Simulation summary

Compound & Symmetry & Functional & Result \\
\hline
Ba$_2$Zn$_2$GeSn & P-6m2, no. 187 & r2SCAN meta-GGA & cell volume V 178.4 Å³; number of formula units Z 1; volume per atom 29.74 Å³ \\
InAlHgO$_2$Se$_2$ & C2, no. 5 & DFT (PBE) & cell volume V (Z = 2) 333.0 Å³ \\
Pt$_5$Mn & Cmmm, no. 65 & r2SCAN meta-GGA & cell volume V 181.2 Å³; number of formula units Z 2 \\
RuVNbTa & P4mm, no. 99 & r2SCAN meta-GGA & cell volume V 62.48 Å³; number of formula units Z 1 \\
β-tin silicon & - & GFN1-xTB (tight binding) & cell volume V 67.28 Å³; number of atoms in the cell 4 \\
GeSi$_5$ & P-3m1, no. 164 & DFT (PBEsol) & cell volume V (12 atoms) 245.5 Å³ \\
Ag5Sn2 & P4/mmm & DFT (PBEsol) & cell volume V 138.3 Å³; number of formula units Z 1 \\
AuAg2In & I4/mmm & r2SCAN meta-GGA & cell volume V (Z = 2) 146.8 Å³ \\